Simulation summary

1. RbCdCl2Br (P4/mmm): BLYP unit-cell volume (5 atoms) 166.1 Å³
2. AcPaSi2O8 (I-4m2): DFT (r2SCAN) unit cell volume 326.2 Å³, number of atoms in the cell 24
3. TiV3O8 (Cc): r²SCAN+U cell volume V (Z = 4) 556.8 Å³
4. K4Na2TeO6 (P21/c): DFT (r2SCAN) cell volume V (26 atoms) 399.4 Å³
5. CaPd6In6 (Immm): DFT (r2SCAN) cell volume (Z = 2) 497.1 Å³, volume per atom 19.12 Å³
6. TlIn2WO3F3 (R3): DFT (r2SCAN) unit cell volume (hexagonal axes) 533.5 Å³, number of atoms in the cell 30, volume per atom 17.78 Å³
7. FeAl3Si2 (Pbcn): DFT (r2SCAN) unit cell volume 341.3 Å³, number of formula units Z 4
8. LaNiO3 (R-3c): HISS (remark: doubtful) volume of the conventional unit cell (hexagonal axes, Z = 6) 335.1 Å³
9. Ti2Ni2Ir2ZnAl (P-4m2): DFT (r2SCAN) volume of the conventional unit cell (Z = 1) 107.0 Å³
10. ordered Sc0.875In0.125N (P4/mmm): DFT (PBEsol) unit cell volume 181.3 Å³, number of atoms in the cell 16, volume per atom 11.33 Å³
11. Ba2YInO5 (Ima2): DFT (r2SCAN) unit cell volume (36 atoms) 646.2 Å³
12. Pd2Bi (Cmc21): HSEsol unit cell volume (24 atoms) 435.9 Å³